- Ca2Ir2GaSn3 (Cm, No. 8): r²SCAN conventional cell volume 343.7 Å³, number of atoms in the cell 16
- ordered BaSe0.8Te0.2 (Immm, No. 71): HSE06 conventional cell volume (20 atoms) 758.9 Å³, volume per atom 37.95 Å³
- MnNi4Al6 (Immm, No. 71): r²SCAN conventional cell volume 281.8 Å³, number of atoms in the cell 22
- Cs3VO4 (Imm2, No. 44): HSE06 conventional cell volume (Z = 2) 391.8 Å³
- NaLiTe (P4/nmm, No. 129): r2SCAN+rVV10 conventional cell volume (6 atoms) 147.3 Å³
- HfNbSi2 (P4/mmm, No. 123): optB86b-vdW conventional cell volume 71.70 Å³, number of formula units Z 1, volume per atom 17.92 Å³
- Ta2Ti2Ru (I4/mmm, No. 139): r²SCAN conventional cell volume 166.2 Å³, number of atoms in the cell 10
- HgIn2Te4 (C2): PET-OMat-S (machine-learned potential) conventional cell volume 524.7 Å³, number of formula units Z 2